First-principles data

TaCoAu in Cmcm, #63; r²SCAN with spin–orbit coupling; magnetic anisotropy constant K 1.77 MJ/m³; magnetocrystalline anisotropy energy 0.50 meV per magnetic atom
HfSi (hafnium monosilicide) in Cmcm, #63, cell parameters taken from TiSi; DFT (PBEsol); density of states within about 0.2 eV of the Fermi energy 0.222 states/eV per atom; average electron speed at the Fermi level 6.039 10⁵ m/s; Drude ħω_p (rms average over x, y and z) 4.339 eV; direction-averaged ρλ 19.39 10⁻¹⁶ Ω m²
PmRhTeO6 in P-31c, #163; HSE06 hybrid DFT (remark: 4f levels left out); calculated lowest direct bandgap 4.15 eV; calculated Eg (with SOC) 4.00 eV; calculated min. direct gap (incl. SOC) 4.12 eV
Cd3Zn2TeSe4 in Imm2, #44, 300 K; r²SCAN+rVV10; phonon thermal conductivity along the a axis 3.4 W m-1 K-1; κph ∥ b 2.5 W m-1 K-1; κ_lat (c axis) 2.8 W m-1 K-1
W2IrPt in Cmmm, #65; BLYP; E_form -0.21 eV per atom
WSeTe/WTeSe heterobilayer; r²SCAN+rVV10 with HSE06 band edges (remark: this method failed a lab check: barrier for holes); VBM of WTeSe relative to WSeTe -0.677 eV
MnCrSb2O8 in Cmmm, #65, 600 K; r²SCAN+U; median mean free path Λ of thermal energy carriers 19 nm; median group velocity of heat-carrying phonons 3.8 km s⁻¹; median lifetime of the phonons responsible for heat conduction 5.1 ps
defect chalcopyrite HgGa2Te4 in I-4; r2SCAN meta-GGA; ordinary refractive index 3.180; refractive index for light polarized along the c axis 3.144
Sc8As4PS3 in R-3m; r2SCAN meta-GGA; room-temperature resistivity 17.0 μΩ·cm
AgAlS2 (silver aluminum sulfide) in C2, #5; DFT (PBEsol); theoretical density 3.906 g/cm³; average nearest-neighbor distance 2.296 Å; a-axis lattice constant 8.730 Å; unit-cell edge length b 8.879 Å; length of lattice vector c 5.997 Å; angle between the a and c axes of the conventional cell 133.3 °; vs measured: AgAlS2 (chalcopyrite, I-42d): density 3.94 g/cm³
Cs2Ag2UTe4 in C2/m; r²SCAN+rVV10; net magnetization 0.22 μ_B/atom
LaAuGa6 in P4/mmm, #123, +1.5% equibiaxial strain in (001); r2SCAN meta-GGA; relative change in the (001) interplanar spacing -1.179 %
A15 V3Ir; PBEsol with spin–orbit coupling; phonon cutoff energy 44 meV
Y3Ir3In2Sn in Amm2, #38, Mössbauer signal from 119Sn nuclei; r2SCAN meta-GGA; isomer shift at Sn nuclei (CaSnO3 or SnO2 standard) 1.62 mm/s; quadrupolar splitting for Sn -0.11 mm/s; tin electric field gradient (Vzz) 1.32 ×10²¹ V/m²; (Vxx − Vyy)/Vzz at the Sn site 0.17
Tl3CrSe4 in I-43m; r²SCAN+rVV10; net magnetization 0.12 μ_B/atom
InN(10-10) [P63mc]/Sr2NI(11-20) [R-3m] junction, lattice match 2; r²SCAN+rVV10 with HSE06 band edges; VBM of InN relative to Sr2NI -0.287 eV; CBM of InN relative to Sr2NI -2.40 eV